Zr$_{3}$PdNiCuAl$_{3}$ (P$\bar{6}$), point defect Ni$_\text{Zr}$ (q = 0), 27-atom cell | rMS-RPBEl | D(E) averaged from about 0.4 eV below to about 0.4 eV above E$_{F}$ 0.640 states/eV per atom
CaMg$_{6}$In$_{4}$ (P$\bar{6}$m2), point defect Cd$_\text{In}$ (6-fold site), 1 in 12 | DFT-r2SCAN | D(E) averaged from about 0.4 eV below to about 0.4 eV above E$_{F}$ 0.330 states/eV per atom
Ir$_{2}$Co$_{8}$NiPt (C2) | DFT-r2SCAN | D(E) averaged from about 0.4 eV below to about 0.4 eV above E$_{F}$ 0.931 states/eV per atom | spin polarization around the Fermi energy -58.45 % | largest atomic spin magnetic moment 1.961 Bohr magnetons
epsilon-Ni$_{3}$N, point defect N$_\text{i}$ (q = 0), 24-atom cell | DFT-PBEsol | D(E) averaged from about 0.4 eV below to about 0.4 eV above E$_{F}$ 0.589 states/eV per atom
Al$_{2}$BN$_{2}$As (P3m1) | DFT-PBEsol | D(E) averaged from about 0.4 eV below to about 0.4 eV above E$_{F}$ 0.100 states/eV per atom
SnAu$_{2}$H$_{8}$ (P$\bar{1}$), +1.6% uniaxial strain along [100], other dimensions held | rev-vdW-DF2 (remark: doubtful: the average over energy may be far from the value at the Fermi level itself, and can even change the other way) | D(E) averaged from about 0.4 eV below to about 0.4 eV above E$_{F}$ 0.057 states/eV per atom
Ta$_{5}$NbMo$_{6}$ (Immm), point defect Nb$_\text{Ta}$ (q = 0) (site 2 of 3), 24-atom cell | r2SCAN+SOC | D(E) averaged from about 0.4 eV below to about 0.4 eV above E$_{F}$ 0.724 states/eV per atom
Rb$_{2}$TcF$_{6}$ (P$\bar{3}$m1), point defect V$_\text{F}$ (q = 0), 27-atom cell | DFT-HSE06 (remark: doubtful: the average over energy may be far from the value at the Fermi level itself, and can even change the other way) | D(E) averaged from about 0.4 eV below to about 0.4 eV above E$_{F}$ 0.411 states/eV per atom
Ca$_{2}$Ir$_{4}$ZnGa$_{3}$ (P$\bar{4}$m2), point defect Ga$_\text{Ir}$ (q = 0) (site 3 of 3), 30-atom cell | DFT (LDA) | D(E) averaged from about 0.4 eV below to about 0.4 eV above E$_{F}$ 0.446 states/eV per atom
Pd$_{4}$Cu (Fmmm) | MS2 | D(E) averaged from about 0.4 eV below to about 0.4 eV above E$_{F}$ 1.348 states/eV per atom
Fe$_{5}$Ni$_{6}$Si (C2/m) | DFT-r2SCAN | D(E) averaged from about 0.4 eV below to about 0.4 eV above E$_{F}$ 0.594 states/eV per atom | spin polarization around the Fermi energy -47.75 % | largest atomic spin magnetic moment 3.014 Bohr magnetons
Mn$_{2}$IrSi (F$\bar{4}$3m), point defect Ge$_\text{Si}$, 1 in 8 | mBEEF (remark: doubtful) | D(E) averaged from about 0.4 eV below to about 0.4 eV above E$_{F}$ 0.499 states/eV per atom | spin polarization around the Fermi energy 98.33 % | total spin moment per cell 24 Bohr magnetons | largest atomic spin magnetic moment 3.349 Bohr magnetons
IrSnPb (P4/mmm), 2 + 2 superlattice | mBEEF | D(E) averaged from about 0.4 eV below to about 0.4 eV above E$_{F}$ 0.420 states/eV per atom
Mo$_{5}$WGe$_{6}$Si$_{6}$ (Amm2) | N12 | D(E) averaged from about 0.4 eV below to about 0.4 eV above E$_{F}$ 0.183 states/eV per atom
BaAgNiAl$_{5}$ (C2) | v2-sregTM | D(E) averaged from about 0.4 eV below to about 0.4 eV above E$_{F}$ 0.319 states/eV per atom
L12 TiPd$_{3}$, point defect Na$_\text{Ti}$, 25% Na | DFT-HSE06 (remark: doubtful: the average over energy may be far from the value at the Fermi level itself, and can even change the other way) | D(E) averaged from about 0.4 eV below to about 0.4 eV above E$_{F}$ 0.484 states/eV per atom
Ta5Nb3N6 (C2/m) | HSE12+SOC | D(E) averaged from about 0.4 eV below to about 0.4 eV above E$_{F}$ 0.243 states/eV per atom
Ca$_{9}$In$_{4}$N (P$\bar{1}$), point defect V$_\text{In}$ (q = 0), 28-atom cell | DFT-HSE06 | D(E) averaged from about 0.4 eV below to about 0.4 eV above E$_{F}$ 0.540 states/eV per atom
Nb$_{5}$W (Cmmm), point defect W$_\text{Nb}$ (q = 0) (next to 8 Nb), 24-atom cell | DFT-PBEsol | D(E) averaged from about 0.4 eV below to about 0.4 eV above E$_{F}$ 1.135 states/eV per atom
La3Cu2BiO8 (P4mm), Co substituting for Cu (site 1 of 2), 1 in 4 | DFT (LDA) | D(E) averaged from about 0.4 eV below to about 0.4 eV above E$_{F}$ 0.411 states/eV per atom | largest atomic spin magnetic moment 0.000 Bohr magnetons
Ca$_{3}$Sc$_{2}$ZrO$_{9}$ (P$\bar{3}$m1) | DFT-PBEsol | D(E) averaged from about 0.4 eV below to about 0.4 eV above E$_{F}$ 0.731 states/eV per atom
NpAsS (P4/nmm) | v2-sregTM | D(E) averaged from about 0.4 eV below to about 0.4 eV above E$_{F}$ 0.891 states/eV per atom | spin polarization around the Fermi energy 69.23 % | largest atomic spin magnetic moment 3.482 Bohr magnetons
Ta2Ru3VN6 (P-6m2) | DFT (LDA) | D(E) averaged from about 0.4 eV below to about 0.4 eV above E$_{F}$ 0.790 states/eV per atom
NbVS$_{4}$ (C2/m) | EV93 | D(E) averaged from about 0.4 eV below to about 0.4 eV above E$_{F}$ 0.349 states/eV per atom | spin polarization around the Fermi energy -51.37 % | largest atomic spin magnetic moment 1.125 Bohr magnetons
Ru2Pt2NiAl5 (P4/mmm), neutral Al-on-Pt antisite, 40-atom cell | WC | D(E) averaged from about 0.4 eV below to about 0.4 eV above E$_{F}$ 0.390 states/eV per atom
Cu$_{3}$AsTe$_{4}$ (Pmn2$_{1}$), -0.75% biaxial strain in the (001) plane | DFT-r2SCAN | D(E) averaged from about 0.4 eV below to about 0.4 eV above E$_{F}$ 0.393 states/eV per atom | strain-induced change in total energy 1.214 meV atom⁻¹ | average of the two in-plane principal stresses (tension taken as positive) -0.846 GPa
YPd2Al (P63/mmc), Ni substituting for Al, 1 in 8 | r2SCAN+rVV10 | D(E) averaged from about 0.4 eV below to about 0.4 eV above E$_{F}$ 0.517 states/eV per atom
Nb$_{2}$W$_{2}$Se$_{7}$Te (P1), point defect I$_\text{Se}$ (site 3 of 7), 1 in 14 | HSE03 | D(E) averaged from about 0.4 eV below to about 0.4 eV above E$_{F}$ 0.330 states/eV per atom
Al$_{4}$SbN$_{3}$ (Cm) | DFT-PBEsol (remark: doubtful) | D(E) averaged from about 0.4 eV below to about 0.4 eV above E$_{F}$ 0.226 states/eV per atom
Sr$_{2}$Au$_{4}$AgSn$_{3}$ (P$\bar{4}$m2) | OFR2 | D(E) averaged from about 0.4 eV below to about 0.4 eV above E$_{F}$ 0.387 states/eV per atom
MoTaNbC3 (P-3m1) | DFT-HSE06 | D(E) averaged from about 0.4 eV below to about 0.4 eV above E$_{F}$ 0.342 states/eV per atom | G$_{H}$ 232.6 GPa | Young's modulus (Voigt–Reuss–Hill average) 571.2 GPa | second-order elastic constant C$_{11}$ 645.7 GPa | second-order elastic constant C$_{12}$ 180.4 GPa | second-order elastic constant C$_{13}$ 223.0 GPa
Ba2SrCu3As3 (R32) | vdW-DF2 | D(E) averaged from about 0.4 eV below to about 0.4 eV above E$_{F}$ 0.280 states/eV per atom